First-principles data

We ran r2SCAN meta-GGA on ThNiBe intermetallic in Pnma and found that its unit cell volume (12 atoms) is 200.3 Å³ and its volume per atom is 16.69 Å³.

We ran DFT (PBEsol) on VCr3B3C in Amm2 and found that its unit cell volume (16 atoms) is 130.8 Å³.

When libethenite-type Zn$_{2}$(PO$_{4}$)(OH) is calculated with r²SCAN+rVV10, the unit cell volume is 393.5 Å³, the number of formula units Z is 4 and the volume per atom is 10.93 Å³.

When L12 Mn$_{3}$Ir is calculated with HSEsol, the unit cell volume is 57.76 Å³ and the number of atoms in the cell is 4.

When NiAs-type MgTe is calculated with PET-MAD-S 1.6 (machine-learned potential), the unit cell volume (4 atoms) is 105.3 Å³.

When praseodymium neodymium selenide (Pr$_{2}$Nd$_{3}$Se$_{6}$) in C2/m is calculated with rev-vdW-DF2, the unit cell volume is 626.3 Å³ and the number of atoms in the cell is 22.

When strontium gallium oxide (Sr$_{3}$Ga$_{2}$O$_{6}$) in I4/mmm is calculated with SevenNet-0 (machine-learned potential), the unit cell volume (Z = 2) is 310.3 Å³ and the volume per atom is 14.10 Å³.

When La$_{3}$Mg$_{4}$Y intermetallic in P4/mmm is calculated with DFT (PBEsol), the unit cell volume (8 atoms) is 231.8 Å³.

When Ni$_{2}$Co$_{3}$Pd intermetallic in P$\bar{6}$m2 is calculated with r²SCAN+rVV10, the unit cell volume is 68.26 Å³ and the number of atoms in the cell is 6.

When CaBi$_{3}$ intermetallic in Cmcm is calculated with r2SCAN meta-GGA, the unit cell volume is 512.6 Å³ and the number of formula units Z is 4.

We ran r2SCAN meta-GGA on Y$_{4}$GaBi intermetallic in C2/c and found that its unit cell volume (Z = 4) is 690.2 Å³.

When Rb$_{2}$SiF$_{6}$ in Fm$\bar{3}$m is calculated with SevenNet-0 (machine-learned potential), the unit cell volume is 635.8 Å³ and the number of atoms in the cell is 36.